Simulation summary

When free carriers (electrons) in Rb2LiAsO4 (Cmc2_1) is calculated with HSE06 + spin-orbit coupling, the Seebeck coefficient S at T = 600 K and doping concentration 1e+18 cm⁻³ is -481 μV K⁻¹, the Seebeck coefficient S at T = 600 K and doping concentration 1e+19 cm⁻³ is -286 μV K⁻¹ and the Seebeck coefficient S at T = 600 K and doping concentration 1e+20 cm⁻³ is -115 μV K⁻¹.

We ran LDA on CsHI2 (I4/mcm) and found that its V/N is 38 Å^3/atom.

We ran r2SCAN on MgZrSn (Pnma) and found that its 4d-projected local density of states at the Fermi level per eV per zirconium atom is 0.86, its 5s-projected local density of states at the Fermi level per eV per tin atom is 0.009 and its 5p-projected local density of states at the Fermi level per eV per tin atom is 0.14.

When CaCuMgF6 (P-31c) is calculated with r2SCAN, the V/N is 13 Å^3/atom.

When Cd5HgTe6 (P31m) is calculated with SOGGA11-X, the theoretical energy band gap is 2.8 eV.

When the neutral Te_{i} defect in MgHg6Te7 (Cm) (42-atom cell) is calculated with PBEsol+D3(BJ), the theoretical ε(lowest unoccupied) − ε(highest occupied) is 0.000 eV.

We ran GAM on NiSiP2 (P-4m2) (+1% biaxial strain in the (001) plane) and found that its V/N is 17 Å^3/atom.

We ran r2SCAN on Mg4TiN4 (P-1) and found that its shear modulus G is 75.5 GPa, its Young's modulus is 190 GPa, its transverse contraction ratio is 0.26, its ρ is 3.13 g/cm^3, its inverse volume compressibility is 132 GPa and its A^U is 0.49.